Computed values

CoCu$_{5}$Al (R3m, #160)
functional: DFT-r2SCAN
remark: another spin order may be lower
net moment: 1.87 μB/formula unit

NaTlMg$_{6}$S$_{8}$ (Fm$\bar{3}$m, #225)
functional: DFT-r2SCAN
net moment: 0.00 μB per formula unit

MnNi$_{12}$Sb$_{3}$ (P4/mmm, #123)
functional: DFT-r2SCAN
remark: the magnetic order is undecided
total spin moment: 6.49 μB per formula unit

Ti$_{3}$Ni$_{20}$B$_{6}$ (Fm$\bar{3}$m, #225)
functional: DFT-r2SCAN
magnetic moment: 0.00 μB per formula unit

NbRuCoTi (F$\bar{4}$3m, #216)
functional: DFT-PBEsol
remark: not the ground state
total spin moment: 1.48 μB per formula unit

Li$_{3}$MnO$_{4}$ (Pmn2$_{1}$, #31)
functional: DFT-PBE
magnetic moment: 0.00 μB/formula unit

K2Cu2Te5 (Cmcm)
functional: r2SCAN+rVV10
total spin moment: 0.00 μB per formula unit

VPd$_{5}$Cu$_{2}$ (I4/mmm, #139)
functional: DFT-r2SCAN
total magnetic moment: 0.00 μB/formula unit

Tl$_{2}$WO$_{6}$ (Pbca, #61)
functional: DFT-r2SCAN
total magnetic moment: 0.00 μB per formula unit

TaCo2 (C2/m)
functional: DFT-r2SCAN
remark: doubtful: it relaxed to a cell whose proportions differ from the given one's by over 8%; another spin order may be lower
net magnetic moment per formula unit: 1.41 μB

Re2TcO8Cl2 (P-1)
functional: r2SCAN+rVV10
total magnetic moment: 0.00 μB/formula unit

VWO4 (I41md)
functional: r2SCAN+U
net magnetic moment: 3.0 μB/formula unit

LiSr$_{4}$B$_{3}$P$_{6}$ (Im$\bar{3}$m, #229)
functional: DFT-r2SCAN
magnetic moment per formula unit: 0.00 μB

U4Os7Si6 (I4/mmm)
functional: DFT-r2SCAN
remark: the magnetic order is undecided
magnetic moment: 7.95 μB/formula unit

BiTh$_{3}$N$_{3}$ (C2/m, #12)
functional: DFT-r2SCAN
net moment: 0.00 μB/formula unit

ZnTaSi$_{2}$N$_{4}$ (P$\bar{6}$m2, #187)
functional: DFT-r2SCAN
total spin moment: 0.00 μB/formula unit